DFT results

When Ti<sub>2</sub>HgN<sub>2</sub> in P4mm, #99 is calculated with PBE, the volume of the conventional unit cell (5 atoms) is 85.26 Å³.
We ran r2SCAN on BaPbHfNbO<sub>6</sub> in P4/nmm, #129 and found that its volume of the conventional unit cell is 277.8 Å³ and its number of atoms in the cell is 20.
We ran HSE06 on Ta<sub>2</sub>NbAu in P4/mmm, #123 and found that its volume of the conventional unit cell (4 atoms) is 70.92 Å³ and its volume per atom is 17.73 Å³.
When Ru<sub>6</sub>GaGe in P-6m2, #187 is calculated with PBEsol, the volume of the conventional unit cell is 108.4 Å³ and the number of atoms in the cell is 8.
We ran rVV10 on Ta2Sn2S7Se in P3m1 and found that its volume of the conventional unit cell (12 atoms) is 265.8 Å³.
When Sc5YN6 in C2/m is calculated with r2SCAN, the volume of the conventional unit cell (Z = 2) is 286.4 Å³ and the volume per atom is 11.93 Å³.
When Ti<sub>2</sub>GeTe<sub>2</sub> in P-3c1, #165 is calculated with r2SCAN+D4, the volume of the conventional unit cell is 1674 Å³, the number of formula units Z is 14 and the volume per atom is 23.91 Å³.
We ran r2SCAN on BaCa<sub>6</sub>Bi<sub>2</sub>SiO<sub>6</sub> in Cmcm, #63 and found that its volume of the conventional unit cell (Z = 4) is 1327 Å³.
We ran r2SCAN on Ba<sub>2</sub>Ca(PO<sub>4</sub>)<sub>2</sub> in C2/m, #12 and found that its volume of the conventional unit cell is 445.4 Å³ and its number of formula units Z is 2.
We ran PBE+D3(BJ) on HfZrSn<sub>2</sub>S<sub>4</sub>Se<sub>4</sub> in C2/m, #12 and found that its volume of the conventional unit cell is 566.6 Å³, its number of formula units Z is 2 and its volume per atom is 23.61 Å³.
We ran HSE06 on ZnSnSb<sub>2</sub> in I-42d, #122 and found that its volume of the conventional unit cell is 507.3 Å³ and its number of atoms in the cell is 16.
We ran PBEsol on NaScS2 in P63/mmc and found that its volume of the conventional unit cell is 158.7 Å³ and its number of formula units Z is 2.
When SrLa2ON2 in P3m1 is calculated with r2SCAN+rVV10, the volume of the conventional unit cell (6 atoms) is 109.1 Å³.
We ran PBEsol on AuAl in P-6m2, #187 and found that its volume of the conventional unit cell is 36.68 Å³, its number of atoms in the cell is 2 and its volume per atom is 18.34 Å³.
When CaGaAsO in P63mc is calculated with PBEsol, the volume of the conventional unit cell (8 atoms) is 148.7 Å³.
We ran r2SCAN on wurtzite GaSb in P63mc and found that its volume of the conventional unit cell is 114.8 Å³ and its number of formula units Z is 2.
We ran SevenNet-l3i5 (machine-learned potential) on NiPt2Ag5 in Cmmm and found that its volume of the conventional unit cell is 264.2 Å³ and its number of formula units Z is 2.
When Li<sub>2</sub>PbCuF<sub>8</sub> in Cmmm, #65 is calculated with r2SCAN+U, the volume of the conventional unit cell is 282.7 Å³ and the number of formula units Z is 2.
We ran r2SCAN on ScTaB<sub>4</sub> in Immm, #71 and found that its volume of the conventional unit cell is 112.3 Å³ and its number of formula units Z is 2.
We ran rev-vdW-DF2 on TaMo<sub>4</sub> in I4/mmm, #139 and found that its volume of the conventional unit cell (Z = 2) is 160.3 Å³.
We ran PET-OMat-S (machine-learned potential) on ErV2CoH6 in Amm2 (remark: not the ground state) and found that its volume of the conventional unit cell (Z = 2) is 160.8 Å³.
When HfZr<sub>2</sub>Sc<sub>3</sub>CoBi<sub>2</sub> in Amm2, #38 is calculated with HSE06, the volume of the conventional unit cell (Z = 2) is 394.0 Å³.
We ran PET-OMAD-S (machine-learned potential) on CO2 in C2221 and found that its volume of the conventional unit cell (Z = 8) is 189.5 Å³.
When RbInO<sub>2</sub> in R-3m, #166 is calculated with r2SCAN+rVV10, the volume of the conventional unit cell (hexagonal axes, Z = 3) is 183.6 Å³.
We ran optB88-vdW on VW<sub>2</sub>Ge<sub>3</sub>Si<sub>3</sub> in I4mm, #107 and found that its volume of the conventional unit cell is 261.8 Å³ and its number of formula units Z is 2.
We ran LDA on Cs3RbAu2P2 in Pm and found that its volume of the conventional unit cell is 247.5 Å³ and its number of formula units Z is 1.
We ran PBEsol on Sr<sub>2</sub>GeMnO<sub>6</sub> in P-3m1, #164 (remark: not the ground state) and found that its volume of the conventional unit cell (Z = 1) is 123.6 Å³.
When Zr<sub>2</sub>SSe<sub>3</sub> in P3m1, #156 is calculated with vdW-DF-cx, the volume of the conventional unit cell (6 atoms) is 145.2 Å³.
We ran r2SCAN+rVV10+SOC on Zr3Au2Cd in P4/mmm and found that its volume of the conventional unit cell (Z = 1) is 118.5 Å³.
When Tb<sub>4</sub>GaSbS<sub>9</sub> in Aea2, #41 is calculated with PBE, the volume of the conventional unit cell (Z = 8) is 2692 Å³.
When MoRe in Cmm2 is calculated with PBE, the volume of the conventional unit cell (Z = 6) is 184.5 Å³.
When W3VS5Se3 in P3m1 is calculated with rev-vdW-DF2, the volume of the conventional unit cell (Z = 1) is 225.0 Å³.